DFT results

perovskite BaZrS₃ (Pnma, orthorhombic) | DFT (r2SCAN) | unit-cell volume 503.2 Å³ | number of atoms in the cell 20
åkermanite-type Sr₂FeSi₂O₇ | r2SCAN+U | unit-cell volume (Z = 2) 338.9 Å³
W₆Mo (Fmmm, orthorhombic) | EAM (force field) | unit-cell volume (Z = 4) 443.7 Å³
HgZn₃S₂Se₂ (Amm2, orthorhombic) | Stillinger-Weber (force field) | unit-cell volume 362.9 Å³ | number of formula units Z 2
AgCrSeTe (R3m, rhombohedral) | DFT (PBEsol) | unit-cell volume (hexagonal axes) 313.8 Å³ | number of atoms in the cell 12
Ni₃Sn₄ (C2/m, monoclinic) | vdW-DF3-opt2 | unit-cell volume 251.2 Å³ | number of formula units Z 2
Nb₃S₄ (C2/m, monoclinic) | r2SCAN+rVV10 | unit-cell volume (Z = 2) 249.1 Å³
Ag3BiSe3 (R3c) | PET-OMat-S+D3(BJ) (machine-learned potential) | unit-cell volume (hexagonal axes) 970.9 Å³ | number of atoms in the cell 42
Fe₂Si (P6̄2m, hexagonal) | DFT (PBEsol) | unit-cell volume 100.4 Å³ | number of formula units Z 3
Sr₃InO (Pm3̄m, cubic) | DFT (LDA) | unit-cell volume (Z = 1) 130.0 Å³ | volume per atom 26.01 Å³
SrPtIn (P6̄2m, hexagonal) | DFT (r2SCAN) | unit-cell volume 219.9 Å³ | number of atoms in the cell 9
Ba₂ZrSnS₆ (P4/mmm, tetragonal) | MACE-MPA-0 (machine-learned potential) | unit-cell volume 258.5 Å³ | number of atoms in the cell 10
Si2CSn (P2/m) | DFT (r2SCAN) | unit-cell volume 148.4 Å³ | number of atoms in the cell 8 | volume per atom 18.55 Å³
MnCrAlB2 (C2/m) | DFT (PBEsol) | unit-cell volume 180.2 Å³ | number of atoms in the cell 20
wurtzite CdO (P6₃mc, hexagonal) | DFT (PBEsol) | unit-cell volume 65.17 Å³ | number of atoms in the cell 4
wurtzite GaN (P6₃mc, hexagonal) | DFT (PBE) | unit-cell volume 48.65 Å³ | number of formula units Z 2 | volume per atom 12.16 Å³
Cd₂SnZnO₄ (Imm2, orthorhombic) | MACE-MPA-0 (machine-learned potential) | unit-cell volume 292.3 Å³ | number of atoms in the cell 16 | volume per atom 18.27 Å³
In₂CO (R3̄m, rhombohedral) | DFT (PBEsol) | unit-cell volume (hexagonal axes) 352.7 Å³ | number of formula units Z 6
Ra₃FeIrO₇ (I4mm, tetragonal) | r2SCAN+U | unit-cell volume 374.9 Å³ | number of formula units Z 2 | volume per atom 15.62 Å³
HfAu₂Al (P6₃/mmc, hexagonal) | DFT (r2SCAN) | unit-cell volume (8 atoms) 145.6 Å³ | volume per atom 18.20 Å³
Cs2SrO2 (Ibam) | DFT (r2SCAN) | unit-cell volume (20 atoms) 538.8 Å³ | volume per atom 26.94 Å³
Ce₂ReC₂ (Pnma, orthorhombic) | DFT (r2SCAN) | unit-cell volume 347.4 Å³ | number of atoms in the cell 20 | volume per atom 17.37 Å³
cubic Na₃SbSe₄ | MACE-MPA-0 (machine-learned potential) | unit-cell volume (16 atoms) 437.3 Å³ | volume per atom 27.33 Å³
TaV₂MoO₆ (R3, rhombohedral) | DFT (PBE) (remark: doubtful) | unit-cell volume (hexagonal axes, 30 atoms) 328.7 Å³ | volume per atom 10.96 Å³
ScZrF₆ (R3̄m, rhombohedral) | DFT (r2SCAN) | unit-cell volume (hexagonal axes) 416.9 Å³ | number of atoms in the cell 24
Cu₂MnSbS₄ (I4̄2m, tetragonal) | DFT (PBEsol) | unit-cell volume (16 atoms) 317.1 Å³
CdSnO₃ (C2/m, monoclinic) | DFT (PBEsol) | unit-cell volume (20 atoms) 279.3 Å³
VTa₂NbC₄ (P4/mmm, tetragonal) | SevenNet-l3i5 (machine-learned potential) | unit-cell volume 87.15 Å³ | number of atoms in the cell 8
AgTlGeSe₄ (I4̄, tetragonal) | PET-OMat-S (machine-learned potential) | unit-cell volume (14 atoms) 393.7 Å³ | volume per atom 28.12 Å³
NaLiO (C2/m, monoclinic) | DFT (r2SCAN) | unit-cell volume (Z = 12) 396.4 Å³
YSbO3 (R3m) | DFT (r2SCAN) | unit-cell volume (hexagonal axes) 265.8 Å³ | number of formula units Z 3
ε-HfH₂ | DFT (LDA) | unit-cell volume 49.70 Å³ | number of formula units Z 2